CAM-B3LYP gives AsSeBr (space group P2_1/m, monoclinic) a calculated energy gap of 3.9 eV. r2SCAN meta-GGA gives mercury (Hg) (space group Cmmm, orthorhombic) an elastic constant C44 of 0.9 GPa, an elastic constant C55 of 0.9 GPa and an elastic constant C66 of 4.3 GPa. rev-vdW-DF2 gives silver tricyanomethanide (AgC4N3) (space group Ima2, orthorhombic) a photon energy at which the absorption coefficient reaches 10 μm⁻¹ of 3.554 eV, a reflectance at 589 nm of 12.97 %, an optical constant n at 589 nm of 2.126, an extinction coefficient k at 589 nm of 0.000, an optical constant n at 193 nm of 1.674 and an extinction coefficient k at 193 nm of 0.446. r²SCAN shifted to the HSE06 gap predicts that TaYGd2O7 (space group Cmcm, orthorhombic) has a n∞ of 2.03, an electronic part of the relative permittivity (εel) of 4.11, an optical constant n at 589 nm of 2.06, a long-wavelength birefringence of 0.049, a 589 nm birefringence of 0.055 and an Abbe number of 39. DFT (PBEsol) predicts that La4Ac2O8IBr (space group I4/mmm, tetragonal) has an E_f of -3.3 eV/atom. r²SCAN with HSE06 band edges predicts that a vacant Se site (Va_Se) in Al2Cu2TeSe3 (space group C2, monoclinic) (4c position, (x, y, z) = (0.25, 0.26, 0.75), growth chemical potentials minimizing the defect's E_form) (remark: further charges may be stable) has a defect formation energy ΔHD,q (q = +2, EF = EV) of 1.40 eV, a defect formation energy ΔHD,q (q = +1, EF = EV) of 2.73 eV, a defect formation energy ΔHD,q (q = 0, EF = EV) of 2.34 eV, a defect formation energy ΔHD,q (q = -1, EF = EV) of 3.77 eV, a defect formation energy ΔHD,q (q = -2, EF = EV) of 5.77 eV and a defect formation energy ΔHD,q (q = -3, EF = EV) of 8.85 eV. r2SCAN meta-GGA gives In5Ag5Ba2 (space group Pmmm, orthorhombic) an interband part of Im ε(ω) at a photon energy of 0.5 eV of 101, an interband part of Im ε(ω) at a photon energy of 0.75 eV of 50, an interband part of Im ε(ω) at a photon energy of 1 eV of 32, an interband part of Im ε(ω) at a photon energy of 1.25 eV of 27, an interband part of Im ε(ω) at a photon energy of 1.5 eV of 22 and an interband part of Im ε(ω) at a photon energy of 2 eV of 18. r²SCAN+rVV10 gives Na2TeI6 (space group P312, trigonal) a shear modulus of elasticity of 4 GPa and an E-modulus of 11 GPa. r2SCAN meta-GGA predicts that a neutral O vacancy in CuMoO4-III (space group P-1) (site 2i at 0.28 0.95 0.91, O-rich) has a formation enthalpy of 2.6 eV. r2SCAN meta-GGA predicts that a (10-11) slab of hexagonal chromium disilicide (outermost layer a half-occupied layer of Si, subsurface Si) has a WF of 4.7 eV. Experimentally, CrSi2 (P6222) has a work function of 3.9 eV (approximate mid-value of reported values). r²SCAN+rVV10 gives ZnCeBa2Se5 (space group Cmc2_1, orthorhombic) a splitting of the top two valence bands of 0.07 eV. r2SCAN meta-GGA predicts that Zn3AuSc (space group Imm2, orthorhombic) has a hyperbolic bandwidth of 0.00 eV and an average imaginary part of the interband relative permittivity (800–2500 nm) of 31.